Calculated properties

## C$_{9}$H$_{14}$F$_{6}$N$_{2}$O$_{4}$ (space group P2$_{1}$, No. 4)
rVV10 results
unit cell volume (70 atoms): 648.2 Å³

## Cl6GeK2Zn (space group R3, rhombohedral)
PET-OMAD-S (machine-learned potential) results
unit cell volume (hexagonal axes): 918.2 Å³
number of formula units Z: 3

## TaSmNaKO$_{5}$ (space group P4/nmm, No. 129)
DFT (PBEsol) results
volume of the unit cell (18 atoms): 263.7 Å³

## AlLaO$_{3}$ (space group P3m1, No. 156)
DFT (PBEsol) results
unit cell volume (5 atoms): 64.98 Å³
volume per atom: 13.00 Å³

## Sn$_{7}$Mg$_{12}$Ba$_{2}$ (space group P$\bar{3}$, No. 147)
r2SCAN meta-GGA results
volume of the conventional unit cell (Z = 1): 556.3 Å³

## YLa$_{5}$Se$_{6}$ (space group C2/m, No. 12)
r²SCAN+rVV10 results
cell volume V (Z = 2): 655.9 Å³

## Ba2BiVN4 (space group P4mm)
MACE-MPA-0 (machine-learned potential) results
volume of the conventional unit cell: 144.9 Å³
number of formula units Z: 1

## AlScYN$_{3}$ (space group Imm2, No. 44)
MACE-MPA-0 (machine-learned potential) results
cell volume V (Z = 2): 140.6 Å³

## Ca4Sn2SeS7 (space group Pm)
r2SCAN meta-GGA results
unit cell volume: 325.9 Å³
number of formula units Z: 1

## PrP$_{3}$O$_{9}$·3H$_{2}$O (space group P$\bar{6}$, No. 174)
r2SCAN meta-GGA results
cell volume (22 atoms): 236.7 Å³
volume per atom: 10.76 Å³

## Si$_{5}$C$_{3}$ (space group P$\bar{4}$m2, No. 115)
non-SCC DFTB (tight binding) results
unit cell volume: 116.9 Å³
number of formula units Z: 1
volume per atom: 14.62 Å³

## VTiNaO$_{4}$ (space group P2$_{1}$, No. 4)
r²SCAN+U results
volume of the unit cell (Z = 2): 144.6 Å³

## Ca$_{2}$Sb$_{2}$Te$_{2}$S$_{3}$ (space group P$\bar{3}$m1, No. 164)
HSE06+D3 results
volume of the unit cell (9 atoms): 228.7 Å³

## C$_{7}$H$_{8}$O (space group P2$_{1}$, No. 4)
r²SCAN+rVV10 results
volume of the unit cell (32 atoms): 282.2 Å³

## Li2LuCl5 (space group I4/m)
MACE-MPA-0+D3(BJ) (machine-learned potential) results
cell volume: 373.9 Å³
number of formula units Z: 2
volume per atom: 23.37 Å³

## ZnHfO3 (space group R-3)
DFT (PBEsol) results
cell volume (hexagonal axes, 30 atoms): 342.3 Å³